Electrons in BaInAsO (space group Pmc21) was studied in HSE06+SOC, where its thermopower at room temperature for a doping level of 1e+18 cm⁻³ equals -344 uV/K, its thermopower at room temperature for a doping level of 1e+19 cm⁻³ equals -161 uV/K and its thermopower at room temperature for a doping level of 1e+20 cm⁻³ equals -48 uV/K. Within r2SCAN+SOC, p-type carriers in TiAsO4F (space group C2/c) is found to have a thermopower at room temperature for a doping level of 1e+18 cm⁻³ of 649 uV/K, a thermopower at room temperature for a doping level of 1e+19 cm⁻³ of 451 uV/K, a thermopower at room temperature for a doping level of 1e+20 cm⁻³ of 257 uV/K and a thermopower at room temperature for a doping level of 1e+21 cm⁻³ of 98 uV/K. P-type carriers in Ti2In2O7 (space group C2/m) was studied in r2SCAN+SOC, where its thermopower at room temperature for a doping level of 1e+18 cm⁻³ equals 760 uV/K, its thermopower at room temperature for a doping level of 1e+19 cm⁻³ equals 561 uV/K, its thermopower at room temperature for a doping level of 1e+20 cm⁻³ equals 365 uV/K and its thermopower at room temperature for a doping level of 1e+21 cm⁻³ equals 179 uV/K. P-type carriers in X1 phase yttrium orthosilicate was studied in HSE06+SOC, where its thermopower at room temperature for a doping level of 1e+18 cm⁻³ equals 704 uV/K, its thermopower at room temperature for a doping level of 1e+19 cm⁻³ equals 506 uV/K, its thermopower at room temperature for a doping level of 1e+20 cm⁻³ equals 307 uV/K and its thermopower at room temperature for a doping level of 1e+21 cm⁻³ equals 111 uV/K.